Computed values

InZnAgTe3 in Cm | r²SCAN+rVV10 | compression modulus 47 GPa
CoBrCl in I2_12_12_1 | r²SCAN+U | compression modulus 9 GPa